Computed values

With r2SCAN+U, we obtain for MoGaMnO6 [P42nm, No. 102] an electron density of states mass of 3.9 m_e, an effective density of conduction states at 300 K of 2e+20 per cm³, a distance to the next conduction band of its spin of 0.00 eV, a distance to the conduction bottom of the other spin of 0.72 eV, a hole mass of 1.5 m_e and a hole density of states mass of 3.1 m_e. Calculations on V2ZnO4 [Cm, No. 8] with r2SCAN+U yield an electron density of states mass of 18 m_e, an effective density of conduction states at 300 K of 2e+21 per cm³, a distance to the next conduction band of its spin of 0.00 eV, a hole mass of 7.3 m_e, a hole density of states mass of 6.1 m_e and an effective density of valence states at 300 K of 3.8e+20 per cm³. Calculations on YTlNa2Br6 [R3, No. 146] with r2SCAN+rVV10 yield an electron density of states mass of 9.0 m_e, an effective density of conduction states at 300 K of 6.8e+20 per cm³, a distance to the next conduction band of 0.01 eV, a hole mass of 3.7 m_e, a hole density of states mass of 8.2 m_e and an effective density of valence states at 300 K of 5.9e+20 per cm³. Calculations on CoSiB2O6 [R-3, No. 148] with r2SCAN+U yield an electron density of states mass of 23 m_e, an effective density of conduction states at 300 K of 2.7e+21 per cm³, a distance to the next conduction band of its spin of 1.03 eV, a distance to the conduction bottom of the other spin of 2.26 eV, a hole mass of 8.2 m_e and a hole density of states mass of 13 m_e. Calculations on NbNa2O3F [P4/nmm, No. 129] with DFT (r2SCAN) yield an electron density of states mass of 1.7 m_e, an effective density of conduction states at 300 K of 5.4e+19 per cm³, a distance to the next conduction band of 0.00 eV, a hole mass of 1.6 m_e, a hole density of states mass of 3.9 m_e and an effective density of valence states at 300 K of 1.9e+20 per cm³. With r2SCAN+rVV10, we obtain for Rb2TlMg2Br7 [I4/mmm] an electron density of states mass of 0.59 m_e, an effective density of conduction states at 300 K of 1.1e+19 per cm³, a distance to the next conduction band of 0.17 eV, a hole mass of 3.9 m_e, a hole density of states mass of 11 m_e and an effective density of valence states at 300 K of 9.1e+20 per cm³. With r2SCAN+rVV10, we obtain for Ho2PmLi3Te6 [C2/m, No. 12] an electron density of states mass of 1.1 m_e, an effective density of conduction states at 300 K of 2.7e+19 per cm³, a distance to the next conduction band of 0.39 eV, a hole mass of 0.56 m_e, a hole density of states mass of 1.4 m_e and an effective density of valence states at 300 K of 4.4e+19 per cm³. Calculations on CuGdO3 [Pnma, No. 62] with DFT (r2SCAN) yield an electron density of states mass of 2.7 m_e, an effective density of conduction states at 300 K of 1.1e+20 per cm³, a distance to the next conduction band of its spin of 0.20 eV, a hole mass of 3.2 m_e, a hole density of states mass of 5.1 m_e and an effective density of valence states at 300 K of 2.9e+20 per cm³.